First-principles data

We ran r²SCAN on Fe8Ga in I4/mmm, #139 and found that its computed band-gap energy is 0.00 eV.

When CsAlP2Se3S4 in C2 is calculated with r2SCAN+rVV10 shifted to the HSE06 gap, the real part of the refractive index for E ∥ c at 589 nm is 2.28, the refractive index for 589 nm light polarised parallel to the b-axis is 2.42 and the RI (589 nm, ⊥ bc plane) is 2.57.

We ran r²SCAN on PtCu5Au2 in I4/mmm, #139 and found that its bulk modulus is 172 GPa.

When a H interstitial (H_{i}) in HgIn4As4Se in R3m, #160 is calculated with r2SCAN+rVV10, against HSE06's band edges, the formation energy of interstitial H⁺ with the Fermi level at the valence band maximum is 0.91 eV.

When Ag vacancy in SrLaAgSe2S in Cmcm is calculated with r2SCAN+rVV10 with HSE06 band edges, the emission bandwidth at 300 K for electron capture by a center of charge 0 is 0.46 eV.

We ran r2SCAN with HSE06 band edges on a Ta self-interstitial (Ta_{i}) in M-type LuTaO4 and found that its zero-phonon line for hole capture in charge state +3 is 2.92 eV, its structural relaxation energy after a defect of charge +3 captures a hole is 0.96 eV, its mean energy of the phonons coupled to hole capture by a centre of charge +3 is 56 meV, its Huang–Rhys factor (lower bound) for hole capture in the +3 charge state is 17.2 and its emission peak energy for radiative hole capture in charge state +3 is 1.96 eV.

When F on S's site in Sc2O2S in P63/mmc (in the growth that favours it most) is calculated with r2SCAN with HSE06 band edges (remark: further charges may be stable), the defect formation energy ΔH_D,q (q = +1, E_F = E_V) is -1.53 eV.

We ran r2SCAN+rVV10 shifted to the HSE06 gap on Na3AgU2Te6 in C2/m, #12 and found that its computed excess of the optical onset over the energy gap is 0.05 eV, its threshold energy for direct absorption of 10 per micrometer is 1.49 eV, its α_direct at λ = 589 nm is 13 per μm and its η_max of an ideal 0.5 μm thick solar cell (direct transitions only) is 30.9 %.

We ran r2SCAN+rVV10 with HSE06 band edges on P63/m Nb3Te4(11-20) on Pnma MoO3(100) (remark: this method failed a lab check: a barrier's change between two metals on one substrate) and found that its electron barrier height is 0.289 eV and its hole barrier height is 2.91 eV.

We ran r²SCAN on Ca5AgAl2 in I4/mcm, #140 and found that its heat of formation is -0.20 eV atom⁻¹.

We ran r2SCAN+SOC on Cs3P2Cl9 in P-3m1, #164 and found that its spin-splitting energy ΔE (VB) is 0.00 meV, its spin-splitting parameter α of the valence band is 0.00 eV Å, its energy separation of the spin-split conduction bands is 0.00 meV and its SOC-induced spin-splitting parameter α (conduction band) is 0.00 eV Å.

When defect chalcopyrite ZnGa2S4 (at 300 K) is calculated with r²SCAN, the lattice heat conductivity is 15 W m⁻¹ K⁻¹, the k_L (no isotope scattering) is 16 W m⁻¹ K⁻¹, the lattice thermal conductivity of a polycrystal with 100 nm grains is 6.0 W m⁻¹ K⁻¹, the lattice thermal diffusivity (D_lat) is 8.7 mm²/s, the volumetric specific heat at constant volume is 1.76 MJ/(m³ K) and the heat-capacity-weighted phonon–phonon linewidth in per cent of frequency is 0.84.

We ran r2SCAN+rVV10 on Ga2AlTe3 in C2/m and found that its 46 component of the elastic stiffness tensor in Voigt notation is 8.8 GPa.

When N on Al's site in Li3AlN2 in Ia-3 (in the growth that favours it most) is calculated with r2SCAN with HSE06 band edges, the defect formation energy ΔH_D,q (q = +2, E_F = E_V) is 3.56 eV, the defect formation energy ΔH_D,q (q = +1, E_F = E_V) is 4.30 eV, the defect formation energy ΔH_D,q (q = 0, E_F = E_V) is 5.28 eV, the defect formation energy ΔH_D,q (q = -1, E_F = E_V) is 7.73 eV, the defect formation energy ΔH_D,q (q = -2, E_F = E_V) is 9.84 eV and the defect formation energy ΔH_D,q (q = -3, E_F = E_V) is 13.38 eV.

We ran r²SCAN on ScCl in R-3m, #166 and found that its heat of formation is -1.68 eV atom⁻¹.

We ran HSE06+SOC on electrons in the conduction band of CuC3N3H4Br in P-1, #2 and found that its Seebeck coefficient S at T = 300 K and doping concentration 1e+18 cm⁻³ is -693 μV K⁻¹, its Seebeck coefficient S at T = 300 K and doping concentration 1e+19 cm⁻³ is -495 μV K⁻¹, its Seebeck coefficient S at T = 300 K and doping concentration 1e+20 cm⁻³ is -300 μV K⁻¹ and its Seebeck coefficient S at T = 300 K and doping concentration 1e+21 cm⁻³ is -123 μV K⁻¹.